Calculated properties

Within r²SCAN+rVV10, Ba2Sr2Sb3 (C2/m) is found to have a C44 of 18.5 GPa, a C55 of 11.7 GPa, a C66 of 18.1 GPa, a C15 of -2.2 GPa, a C25 of 1.3 GPa and a C35 of -0.4 GPa.
Within r²SCAN+rVV10, R-3m Bi2Te2Se(0001) on a P-4m2 Ga2AsP(100) [zincblende (110)] substrate is found to have a work of separation of 0.30 J m⁻² and a shortest interatomic distance across the interface of 3.01 Å.
Within r2SCAN meta-GGA, a (001)-oriented surface of monoclinic Sr2Si3O8 (P21/c) is found to have a surface formation energy of 0.55 J m⁻².
C9H15NO7 (P21) was studied in r²SCAN+rVV10, where its hole band mass in a direction inclined at 2° to [100] equals 3.6 m₀, its hole effective mass along the b axis equals 5.6 m₀ and its mh* (2° from c*) equals 13 m₀.
tetragonal ZnZrMgSc (P4mm) was studied in r2SCAN meta-GGA, where its C11 equals 110 GPa, its C12 equals 48.3 GPa, its C13 equals 63.2 GPa, its C33 equals 77.4 GPa, its C44 equals 75.2 GPa and its C66 equals 43.1 GPa.
Within vdW-DF-C09, tetragonal AlPdNi (P4/nbm) (SL with (m, n) = (2, 2)) (remark: doubtful: it includes the strain energy of another functional's geometry) is found to have a formation energy per atom of -0.37 eV atom⁻¹.
Within r2SCAN meta-GGA, monoclinic TaTiN3 (C2/m) is found to have an E_compound − E_competing phases of 39 meV atom⁻¹.
Within the study of a defect (r²SCAN+rVV10, against HSE06's band edges), P substituting for S in cubic GeS2 (I213) is found to have a defect formation energy for a midgap Fermi level, minimized over the allowed atomic chemical potentials of 1.27 eV.
A (110)-oriented surface of tetragonal AlCu4 (I4/m) (d_slab = 12.2 Å) was studied in HSE06 hybrid DFT (remark: doubtful: it includes the strain energy of another functional's geometry), where its surface formation energy equals 1.65 J m⁻².
Within PBEsol+DMFT at 600 K with a fixed double counting, paramagnetic, triclinic V5Li7S12 (P-1) (double counting: fixed, bands: pbesol, kelvin: 600) is found to have a paramagnetic DMFT band gap of 0.0 eV, a DMFT mass renormalization of 2.87, a γ_DMFT per f.u. of 132.3 mJ/(mol K²), a largest persistent on-site moment along one axis in the paramagnetic DMFT solution of 1.96 μB and a largest DMFT instantaneous on-site magnetic moment (z component) of 2.40 μB.
A (001)-oriented surface of tetragonal PaRb4O5 (I4) was studied in r2SCAN meta-GGA, where its surface formation energy equals 0.31 J m⁻².
Within r2SCAN meta-GGA, tetragonal Ni15Mn4Sb (P4/mmm) is found to have a distance between the nearest manganese and nickel atoms of 2.49 Å, a closest Ni–Ni contact distance of 2.49 Å and a distance between the nearest nickel and antimony atoms of 2.54 Å.
The (001) surface of PbSnS3 (Pnma) (ending in S over Pb, from the bulk band edges) was studied in HSE06 hybrid DFT, where its surface ionization potential (IP) equals 5.81 eV.
cubic Mg4Te3S (P-43m) was studied in a search for surface states (r²SCAN+rVV10), where its calculated intrusion of empty surface bands into the bulk gap equals 0.00 eV, its calculated in-gap extent of occupied surface states above the bulk VBM equals 0.14 eV and its calculated energy range of the band gap covered by surface states equals 0.14 eV.
Within GGA-PBEsol, tetragonal Cd2SiS4 (I-42m) is found to have a min. optical phonon freq. at Γ (imag. as negative) of 63.62 cm-1, a mean clamped-ion dielectric constant of 5.503, a directionally averaged long-wavelength refractive index of 2.346 and a birefringence Δn (ne − no) of -0.008.
Within HSE06 hybrid DFT, the (010) surface of CuNiF4 (P21/c) (ending in 2 F over CuNi, from the bulk band edges) is found to have a surface ionization potential (IP) of 9.26 eV.